Computed values

With MACE-MPA-0 (machine-learned potential), we obtain for AlNbO4 (aluminum niobate) in No. 65 a unit cell volume (Z = 2) of 128.4 Å³.
With PET-OMAD-S (machine-learned potential), we obtain for TaVCu6Zn4 in No. 139 a unit cell volume (Z = 2) of 302.5 Å³ and a volume per atom of 12.61 Å³.
With PBEsol, we obtain for La8Bi2Sb3AsTe2 in P-1 a unit cell volume of 529.7 Å³, a number of formula units Z of 1 and a volume per atom of 33.11 Å³.
With WC, we obtain for α-molybdenum diboride a unit cell volume (3 atoms) of 26.08 Å³.
With r2SCAN, we obtain for Np4S3O in Pm-3m a unit cell volume (8 atoms) of 164.5 Å³ and a volume per atom of 20.56 Å³.
With PBEsol, we obtain for V4Pt5Au in No. 123 a unit cell volume of 142.3 Å³, a number of atoms in the cell of 10 and a volume per atom of 14.23 Å³.
Calculations on SrAs2Se4 in P1 with PBEsol yield a unit cell volume of 196.0 Å³ and a number of atoms in the cell of 7.
Calculations on K3BiO in No. 8 with r2SCAN+rVV10 yield a unit cell volume (30 atoms) of 939.3 Å³.
With r2SCAN, we obtain for antiperovskite Mn3InN in Pm-3m a cell volume of 68.75 Å³ and a number of formula units Z of 1.
Calculations on Cs2ThI6 in No. 225 with PBEsol yield a unit-cell volume of 1682 Å³, a number of atoms in the cell of 36 and a volume per atom of 46.72 Å³.
With PBEsol, we obtain for Ba5Zn4Ga in No. 123 a volume of the conventional unit cell of 317.7 Å³, a number of formula units Z of 1 and a volume per atom of 31.77 Å³.
With HSE06, we obtain for ZrAgAl in I4mm a volume of the unit cell (Z = 2) of 109.8 Å³.
Calculations on rock-salt holmium bismuthide with r2SCAN yield a unit-cell volume of 247.0 Å³ and a number of formula units Z of 4.
Calculations on HfSi3O8 in No. 12 with r2SCAN yield a unit cell volume of 212.5 Å³, a number of formula units Z of 2 and a volume per atom of 8.852 Å³.
With MACE-MPA-0 (machine-learned potential), we obtain for MgHg3RhNi in No. 12 a volume of the unit cell (12 atoms) of 250.7 Å³.
With r2SCAN+rVV10, we obtain for SrAg in No. 62 a cell volume (40 atoms) of 1237 Å³.
With PBEsol, we obtain for Rh2Ni3 in No. 71 a unit-cell volume of 117.3 Å³ and a number of formula units Z of 2.
With r2SCAN, we obtain for ZnY2Pd3 in No. 123 a unit-cell volume (Z = 1) of 113.8 Å³ and a volume per atom of 18.96 Å³.
Calculations on BaSr4Si2Se4 in P21/m with r2SCAN yield a volume of the unit cell of 1366 Å³, a number of atoms in the cell of 44 and a volume per atom of 31.05 Å³.
With HSE06, we obtain for La4Pt4MgCd in No. 12 a volume of the unit cell of 479.2 Å³, a number of formula units Z of 2 and a volume per atom of 23.96 Å³.
With PBEsol, we obtain for Ba2CaGeTe4 in No. 10 a volume of the conventional unit cell (Z = 1) of 278.8 Å³ and a volume per atom of 34.86 Å³.
With r2SCAN, we obtain for AgCuSe2 in No. 14 a unit cell volume (16 atoms) of 325.4 Å³.
Calculations on MgNb2Si in No. 63 with r2SCAN yield a unit-cell volume of 288.8 Å³ and a number of formula units Z of 4.
Calculations on TlCuPdCl6 in No. 5 with r2SCAN+rVV10 yield a unit-cell volume of 468.7 Å³ and a number of formula units Z of 2.